DFT results

Task: estimate the r2SCAN+rVV10 result for Y2Te3 (space group Fddd).
Answer: bulk modulus B0 35 GPa

Task: estimate the GGA-PBEsol result for rhombohedral Cu4CsP3 (space group R-3m).
Answer: bulk modulus B0 70 GPa

Q: What does MACE-MPA-0 (machine-learned potential) give for BaCoSi (space group P4/nmm)?
A: The bulk modulus B0 is 28 GPa.

Q: What does r2SCAN meta-GGA give for tetragonal Zn5Y4Ba (space group P4/mmm)?
A: The bulk modulus B0 is 54 GPa.

Q: What does r2SCAN meta-GGA give for tetragonal TlRu2P2 (space group I4/mmm)?
A: The bulk modulus B0 is 61 GPa.

Q: What does B3LYP give for MgCu2-type Al2La?
A: The bulk modulus B0 is 64 GPa.
In the lab, it shows a bulk modulus of 69 GPa.

Task: estimate the r2SCAN meta-GGA result for monoclinic Sn2Au3Pd4 (space group C2/m).
Answer: bulk modulus B0 149 GPa

Q: What does r2SCAN meta-GGA give for monoclinic V2Cu2O7 (space group C2/m)?
A: The bulk modulus B0 is 48 GPa.
As measured, V2Cu2O7 (phase not stated) has a bulk modulus of 64 GPa.

Task: estimate the GGA-PBEsol result for monoclinic MoV6 (space group C2/m).
Answer: bulk modulus B0 208 GPa

Q: What does r2SCAN meta-GGA give for GaPaSe4 (space group P4/nbm)?
A: The bulk modulus B0 is 24 GPa.

Task: estimate the r2SCAN meta-GGA result for tetragonal Ag7Cu2 (space group I4/mmm).
Answer: bulk modulus B0 112 GPa

Q: What does HSE06 hybrid DFT give for rhombohedral SnCaAg2Cl6 (space group R3)?
A: The bulk modulus B0 is 28 GPa.

Q: What does r2SCAN meta-GGA give for orthorhombic MnNbP (space group Pnma)?
A: The bulk modulus B0 is 183 GPa.

Q: What does r2SCAN meta-GGA give for reidite-type HfSiO4?
A: The bulk modulus B0 is 257 GPa.

Q: What does r2SCAN+rVV10 give for orthorhombic VSnS3 (space group Pnma)?
A: The bulk modulus B0 is 40 GPa.

Task: estimate the r2SCAN meta-GGA result for orthorhombic ZnAg3Sr4 (space group Pmm2).
Answer: bulk modulus B0 29 GPa